compound, symmetry, case, method, result
CeFe9Y2(02-21) surface, #166, -, r2SCAN, surface energy 1.62 J/m²
Al3MnNb12, #47, -, r2SCAN, Mn local moment -3.11 Bohr magnetons
CuHoIn(10-10) surface, #189, "top layer In, then Cu", r2SCAN, WF 4.37 eV
Ba2LaNbO6, #12, -, HSE06, high-frequency relative permittivity 4.23; index of refraction 2.06; birefringence 0.016; below-gap reflectance 0.119; high-frequency polarizability α∞ 20.0 Å³ per formula unit
tetradymite-type Sb2SeTe2, #166, applied [1-100]–[0001] shear of +6.75%, optPBE-vdW, lowest optical phonon frequency at Γ (imaginary shown as negative) 40.49 cm⁻¹
B2MnO6Ti, #148, 600 K, r2SCAN+U, size of cubic forces relative to harmonic forces in per cent for classical thermal motion 19; percentage of the inverse lifetime of heat-carrying phonons due to four-phonon collisions 11; percentage of κ_lat carried by phonon coherences 12
CoMgO6Te, #149, -, r2SCAN+U, E above hull 48 meV/atom; density 5.36 g/cc; ΔHf (incl. SOC) -1.532 eV/atom
GaI2InSe2, #8, (010) plane strained biaxially by +1.5%, HSE06+D3(BJ), computed minimum direct band gap 2.032 eV; strain energy Es 1.638 meV/atom; mean in-plane stress σ∥ (positive = tensile) 0.530 GPa
wurtzite FH4N, -, -, r2SCAN with spin–orbit coupling, spin-splitting energy ΔE (VB) 0.00 meV; CB spin splitting 0.00 meV
Al2CsRbS4, #5, -, r2SCAN, conduction-band effective mass 0.35 m₀
SnP2O7, P21/c, at 300 K, r2SCAN, κ_lat (a axis) 2.5 W m-1 K-1; lattice thermal conductivity along the b axis 2.6 W m-1 K-1; lattice part of the thermal conductivity along c 2.3 W m-1 K-1
NbO12Sb6, #148, -, r2SCAN, volume per atom 16.0 Å3/atom